Simulation summary

rev-vdW-DF2 gives HfPt2Ni [I4/mmm] a unit-cell volume of 121.4 Å³, a number of formula units Z of 2 and a volume per atom of 15.18 Å³. r²SCAN+U predicts that monoclinic MnLa$_{2}$SrO$_{6}$ [Cc, #9] has a unit cell volume of 585.2 Å³ and a number of atoms in the cell of 40. r²SCAN predicts that orthorhombic Al$_{4}$CrHf [Pmma, #51] has a unit cell volume (Z = 2) of 198.4 Å³. r²SCAN+rVV10 predicts that Hg2(S2)(SO4) [P21/m] has a unit-cell volume of 287.1 Å³ and a number of formula units Z of 2. r²SCAN predicts that cubic Al$_{9}$Ga$_{6}$NiSc$_{16}$ [Fm$\bar{3}$m, #225] has a cell volume (Z = 4) of 2404 Å³. r²SCAN predicts that hexagonal Ir$_{2}$TiBa$_{3}$O$_{9}$ [P6$_{3}$/mmc, #194] has a unit cell volume (30 atoms) of 402.0 Å³. BEEF-vdW gives Ni2PdSn [P63/mmc] a volume of the conventional unit cell (Z = 2) of 121.4 Å³ and a volume per atom of 15.18 Å³. HSE06 predicts that cubic Sn$_{8}$PtZn$_{3}$ [Pm$\bar{3}$m, #221] has a unit-cell volume (Z = 1) of 294.3 Å³ and a volume per atom of 24.53 Å³. optB88-vdW predicts that HfMoSe4 [P-3m1] has a conventional cell volume (Z = 2) of 284.2 Å³ and a volume per atom of 23.68 Å³. GGA-PBEsol gives trigonal Zn$_{6}$SeS$_{2}$Te$_{3}$ [P31m, #157] a unit cell volume of 287.6 Å³ and a number of atoms in the cell of 12. r²SCAN predicts that ZrTiN2 [Cm] has a conventional cell volume of 346.6 Å³ and a number of atoms in the cell of 32. mBEEF predicts that Mg2Si2PSb3 [C2] has a conventional cell volume of 437.8 Å³ and a number of atoms in the cell of 16. rSCAN gives Cs2GeClBr3 [Immm] a volume of the unit cell of 524.7 Å³ and a number of formula units Z of 2. r²SCAN gives tetragonal Zn$_{2}$Rh$_{4}$HfMg [P4/mmm, #123] a volume of the conventional unit cell (8 atoms) of 116.0 Å³. LDA gives trigonal Hg$_{2}$STe [P3m1, #156] a unit cell volume (8 atoms) of 232.3 Å³ and a volume per atom of 29.03 Å³. revTPSS gives tetragonal ZrSiS [P4/nmm, #129] a cell volume V (Z = 2) of 101.2 Å³. BEEF-vdW predicts that tetragonal V$_{2}$LaSi$_{2}$C [P4/mmm, #123] has a unit cell volume (6 atoms) of 93.03 Å³ and a volume per atom of 15.51 Å³. r²SCAN+rVV10 predicts that tetragonal In$_{3}$AgP$_{2}$Se$_{2}$ [P$\bar{4}$m2, #115] has a unit-cell volume of 212.2 Å³ and a number of atoms in the cell of 8. vdW-DF3-opt2 predicts that cubic NiSc [Pm$\bar{3}$m, #221] has a unit-cell volume (Z = 1) of 30.90 Å³. r²SCAN gives CaYAl4 [F-43m] a volume of the conventional unit cell (24 atoms) of 494.6 Å³ and a volume per atom of 20.61 Å³. r²SCAN+rVV10 gives SrAg2GeTe4 [I222] a volume of the conventional unit cell (16 atoms) of 487.2 Å³. r²SCAN predicts that Cs2RbHfOF5 [I4mm] has a cell volume V (20 atoms) of 423.6 Å³. MACE-MPA-0 (machine-learned potential) gives orthorhombic NiMo$_{3}$Nb$_{4}$ [Pmmm, #47] a unit cell volume (8 atoms) of 131.5 Å³ and a volume per atom of 16.44 Å³. r²SCAN gives tetragonal AlIn$_{4}$Mg$_{15}$ [P4/mmm, #123] a cell volume of 438.0 Å³ and a number of formula units Z of 1. GGA-PBEsol gives rhombohedral Mo$_{2}$TaN$_{3}$ [R32, #155] a volume of the conventional unit cell (hexagonal axes) of 182.7 Å³ and a number of atoms in the cell of 18. MACE-MPA-0 (machine-learned potential) predicts that rhombohedral OsMgO$_{3}$ [R$\bar{3}$c, #167] has a cell volume (hexagonal axes, Z = 6) of 318.1 Å³. GGA-PBEsol predicts that orthorhombic TiGe [Pnma, #62] has a unit cell volume (Z = 4) of 124.9 Å³. r²SCAN predicts that monoclinic Al$_{3}$V$_{2}$ [C2/m, #12] has a unit-cell volume (10 atoms) of 143.4 Å³. r²SCAN+U predicts that orthorhombic Nb$_{2}$Ni$_{4}$O$_{9}$ [Pbcn, #60] has a cell volume (Z = 4) of 636.0 Å³. r²SCAN gives tetragonal Mo$_{2}$Ta$_{2}$C$_{3}$ [I4/mmm, #139] a cell volume (Z = 2) of 165.8 Å³. HSE06 gives rhombohedral InCdAsS [R3m, #160] a unit cell volume (hexagonal axes, Z = 3) of 325.2 Å³. r²SCAN gives tetragonal MgLiCsS$_{2}$ [I$\bar{4}$m2, #119] a volume of the unit cell (10 atoms) of 249.0 Å³.